First-principles data

Q: What does DFT (r2SCAN) give for a self-trapped hole polaron in ZrP$_{2}$S$_{6}$ [P4$_{2}$/m] (remark: no self-trapped carrier was found)?
A: The polaron stabilization energy is 0.00 eV.

Task: estimate the DFT (r2SCAN) result for a small electron polaron in BaGeSi$_{3}$O$_{9}$ [P$\bar{6}$c2].
Answer: polaron stabilization energy 0.18 eV, trap level below the conduction band edge 2.04 eV and energy cost of the lattice distortion 1.86 eV

Q: What does DFT (r2SCAN) give for a self-trapped hole polaron in K$_{2}$ZnSbS$_{4}$H [P$\bar{1}$]?
A: The polaron stabilization energy is 0.25 eV, the energy level above the valence band maximum is 0.93 eV and the energy cost of the lattice distortion is 0.68 eV.

Q: What does DFT (r2SCAN) give for a self-trapped electron in MgPd2PtO6 [Cmmm] (remark: no self-trapped carrier was found)?
A: The polaron stabilization energy is 0.00 eV.

Q: What does DFT (r2SCAN) give for a self-trapped hole in RuMo2Se4 [P-1] (remark: no self-trapped carrier was found)?
A: The polaron stabilization energy is 0.00 eV.

Q: What does r2SCAN+rVV10 give for a small electron polaron in In$_{2}$MoO$_{10}$Te$_{2}$ [P2$_{1}$/c]?
A: The polaron stabilization energy is 0.64 eV, the trap level below the conduction band edge is 1.56 eV, the energy cost of the lattice distortion is 0.92 eV and the hopping activation energy E$_{a}$ is 0.27 eV.

Q: What does DFT (r2SCAN) give for a small electron polaron in KAuI$_{4}$O$_{12}$ [C2]?
A: The polaron stabilization energy is 0.88 eV, the trap level below the conduction band edge is 1.75 eV and the energy cost of the lattice distortion is 0.87 eV.

Task: estimate the DFT (r2SCAN) result for a self-trapped hole polaron in Ga$_{2}$Ag$_{2}$SeS$_{3}$ [C2] (remark: no self-trapped carrier was found).
Answer: polaron stabilization energy 0.00 eV

Q: What does DFT (r2SCAN) give for a self-trapped hole in BaMoO4 [P21/m]?
A: The polaron stabilization energy is 0.77 eV, the energy level above the valence band maximum is 1.97 eV, the energy cost of the lattice distortion is 1.20 eV and the hopping activation energy E$_{a}$ is 0.07 eV.

Q: What does DFT (r2SCAN) give for a self-trapped electron in KCuZrSe3 [Cmcm] (remark: no self-trapped carrier was found)?
A: The polaron stabilization energy is 0.00 eV.

Q: What does DFT (r2SCAN) give for a small electron polaron in Ho$_{3}$LiGe$_{2}$O$_{8}$F$_{2}$ [C2/c]?
A: The polaron stabilization energy is 0.81 eV, the trap level below the conduction band edge is 2.96 eV, the energy cost of the lattice distortion is 2.15 eV and the hopping activation energy E$_{a}$ is 0.78 eV.

Task: estimate the DFT (r2SCAN) result for a self-trapped electron in SrCu2O2 [I41/amd] (remark: no self-trapped carrier was found).
Answer: polaron stabilization energy 0.00 eV

Task: estimate the r2SCAN+rVV10 result for a small electron polaron in In$_{2}$Ag$_{2}$SeS$_{3}$ [C2] (remark: no self-trapped carrier was found).
Answer: polaron stabilization energy 0.00 eV

Q: What does DFT (r2SCAN) give for a small electron polaron in half-Heusler CoTiSb [F$\bar{4}$3m] (remark: no self-trapped carrier was found)?
A: The polaron stabilization energy is 0.00 eV.

Task: estimate the DFT (r2SCAN) result for a self-trapped hole polaron in LaSbO$_{4}$ [P2$_{1}$/c].
Answer: polaron stabilization energy 0.83 eV, energy level above the valence band maximum 2.39 eV and energy cost of the lattice distortion 1.56 eV

Task: estimate the r2SCAN+rVV10 result for a small electron polaron in wurtzite ZnTe [P6$_{3}$mc] (remark: no self-trapped carrier was found).
Answer: polaron stabilization energy 0.00 eV

Q: What does DFT (r2SCAN) give for a small electron polaron in SrSi$_{7}$N$_{10}$ [Pc] (remark: the carrier may be free)?
A: The polaron stabilization energy is 0.70 eV, the trap level below the conduction band edge is 2.73 eV and the energy cost of the lattice distortion is 2.03 eV.

Q: What does r2SCAN+rVV10 give for a self-trapped hole polaron in NaBr·2H$_{2}$O [P2$_{1}$/c]?
A: The polaron stabilization energy is 1.37 eV, the energy level above the valence band maximum is 3.21 eV and the energy cost of the lattice distortion is 1.84 eV.

Task: estimate the DFT (r2SCAN) result for a self-trapped electron in CaSnO3 [R-3] (remark: no self-trapped carrier was found).
Answer: polaron stabilization energy 0.00 eV

Q: What does r2SCAN+rVV10 give for a self-trapped hole polaron in CuC$_{3}$NH$_{4}$I [P$\bar{1}$] (remark: no self-trapped carrier was found)?
A: The polaron stabilization energy is 0.00 eV.

Task: estimate the r2SCAN+rVV10 result for a self-trapped hole polaron in AgZnGaTe$_{3}$ (silver zinc gallium telluride) [Cm] (remark: no self-trapped carrier was found).
Answer: polaron stabilization energy 0.00 eV

Task: estimate the DFT (r2SCAN) result for a small electron polaron in natrotantite (Ta$_{4}$Na$_{2}$O$_{11}$).
Answer: polaron stabilization energy 0.21 eV, trap level below the conduction band edge 0.93 eV and energy cost of the lattice distortion 0.72 eV

Task: estimate the DFT (r2SCAN) result for a small electron polaron in Ga$_{2}$GeO$_{5}$ [Cmcm] (remark: no self-trapped carrier was found).
Answer: polaron stabilization energy 0.00 eV

Task: estimate the r2SCAN+rVV10 result for a small electron polaron in PdN$_{2}$O$_{6}$ [P2$_{1}$/c].
Answer: polaron stabilization energy 0.65 eV, trap level below the conduction band edge 1.26 eV, energy cost of the lattice distortion 0.61 eV and hopping activation energy E$_{a}$ 0.24 eV